Computed values

- As$_{8}$Te$_{3}$S$_{9}$ (space group P$\bar{1}$): HSE06+D3 volume of the unit cell 897.6 Å³, number of atoms in the cell 40
- Sr$_{2}$Zr$_{2}$Sb$_{3}$Cl$_{3}$ (space group Amm2): PBE volume of the unit cell 631.0 Å³, number of atoms in the cell 20